Computed values

According to r²SCAN, V₂TiMoSi₄ (Pm, monoclinic) has a unit-cell volume (Z = 1) of 109.5 Å³.
At the r2SCAN+rVV10 level, Ta₂MoBSb (Cmcm, orthorhombic) shows a unit-cell volume (Z = 4) of 347.8 Å³.
According to r²SCAN, Zr4C3O (Pm-3m) has a unit-cell volume of 102.2 Å³, a number of atoms in the cell of 8 and a volume per atom of 12.77 Å³.
At the r²SCAN level, Mg₈S₄Se₃Te (P3m1, trigonal) shows a unit-cell volume (16 atoms) of 402.4 Å³.
At the MS-PBEl level, Fr₂KInH₂F₄ (I4/mmm, tetragonal) shows a unit-cell volume of 434.2 Å³, a number of atoms in the cell of 20 and a volume per atom of 21.71 Å³.
According to r²SCAN, zinc aluminum telluride (P4̄2m, tetragonal) has a unit-cell volume of 215.5 Å³ and a number of formula units Z of 1.
At the AM05 level, PtCuAl (P3m1, trigonal) shows a unit-cell volume of 41.37 Å³ and a number of formula units Z of 1.
At the r²SCAN level, Fe5Pt2 (C2/m) shows a unit-cell volume (Z = 2) of 182.3 Å³.